Calculated properties

Within DFT (r2SCAN), Mg2Au in #189 is found to have a convex hull distance ΔE_hull of 14 meV atom⁻¹, a cohesive energy of 2.78 eV/atom, a density of states at the Fermi energy of 0.27 per eV per atom, a bare linear specific-heat coefficient γb of 1.89 mJ/(mol K²), a mass per unit volume of 6.94 g/cc and an E_form (SOC) of -0.514 eV/atom. Within PBEsol+DMFT, a (100)-oriented film of ZrVSb (about 8 Å thick (on the ordered crystal's own axes), with As for the outermost Sb) is found to have a Sommerfeld constant of 4.251 mJ/(mol K²). Within PET-OMAD-S (machine-learned potential), PtPd in #187 is found to have a min. optical phonon freq. at Γ (imag. as negative) of 59.63 cm^-1, a mean linear expansion coefficient α at room temperature of 11.81 10⁻⁶/K, a basal-plane linear expansion coefficient α⊥ at room temperature of 15.69 10⁻⁶/K, a linear thermal expansion coefficient parallel to the c axis at room temperature of 4.061 10⁻⁶/K, a thermodynamic Grüneisen parameter γth at room temperature of 3.083 and an isobaric heat capacity at room temperature of 49.68 J/(mol K). ordered Hg0.5Zn0.5S in #156 was studied in DFT-PBEsol, where its min. optical phonon freq. at Γ (imag. as negative) equals 36.79 cm^-1, its mean linear expansion coefficient α at room temperature equals 4.271 10⁻⁶/K, its basal-plane linear expansion coefficient α⊥ at room temperature equals 5.396 10⁻⁶/K, its linear thermal expansion coefficient parallel to the c axis at room temperature equals 2.020 10⁻⁶/K, its thermodynamic Grüneisen parameter γth at room temperature equals 0.486 and its isobaric heat capacity at room temperature equals 46.22 J/(mol K). Bi2HgIrO8 in #65 was studied in DFT (r2SCAN), where its convex hull distance ΔE_hull equals 87 meV atom⁻¹, its cohesive energy equals 3.69 eV/atom, its density of states at the Fermi energy equals 0.18 per eV per atom, its bare linear specific-heat coefficient γb equals 5.0 mJ/(mol K²), its mass per unit volume equals 9.45 g/cc and its E_form (SOC) equals -0.714 eV/atom. Within PET-MAD, by thermodynamic integration, zinc-blende BeSe in F-43m is found to have a m.p. (universal ML force field) of 1827 K, a latent heat of fusion (universal MLIP) of 60.8 kJ/mol and a solid-to-liquid volume change predicted by a foundation-model potential of 31.6 %. LaMg2GaSn in I4mm was studied in DFT (r2SCAN), where its convex hull distance ΔE_hull equals 20 meV atom⁻¹, its cohesive energy equals 3.23 eV/atom, its density of states at the Fermi energy equals 0.61 per eV per atom, its bare linear specific-heat coefficient γb equals 7.20 mJ/(mol K²), its mass per unit volume equals 5.05 g/cc and its E_form (SOC) equals -0.540 eV/atom. Within PBEsol+DMFT, LaMoO4 in #15 is found to have a Sommerfeld constant of 52.662 mJ/(mol K²). Within DFT (r2SCAN), PbAl2S4 in Cccm is found to have an isochoric heat capacity CV at T = 50 K of 45.5 J/(mol K), an isochoric heat capacity CV at T = 100 K of 86.1 J/(mol K), an isochoric heat capacity CV at T = 200 K of 132.3 J/(mol K), an isochoric heat capacity CV at T = 298 K of 151.9 J/(mol K), an isochoric heat capacity CV at T = 600 K of 168.0 J/(mol K) and an isochoric heat capacity CV at T = 1000 K of 172.2 J/(mol K). BaIn2O4 in #11 was studied in DFT (r2SCAN), where its entropy of lattice vibrations at 50 K equals 14.0 J/(mol K), its entropy of lattice vibrations at 100 K equals 47.6 J/(mol K), its entropy of lattice vibrations at 200 K equals 114.1 J/(mol K), its entropy of lattice vibrations at 298 K equals 168.0 J/(mol K), its entropy of lattice vibrations at 600 K equals 278.6 J/(mol K) and its entropy of lattice vibrations at 1000 K equals 365.4 J/(mol K). Rb3Pu3SnTe8 in #166 was studied in r2SCAN+rVV10, where its convex hull distance ΔE_hull equals 55 meV atom⁻¹, its cohesive energy equals 3.63 eV/atom, its density of states at the Fermi energy equals 0.63 per eV per atom, its bare linear specific-heat coefficient γb equals 22.1 mJ/(mol K²), its mass per unit volume equals 5.89 g/cc and its E_form (SOC) equals -1.144 eV/atom. Within PBEsol+DMFT, Ir2Ni in P-3m1 (+2% uniaxial strain along [11-20]) is found to have a Sommerfeld constant of 10.755 mJ/(mol K²).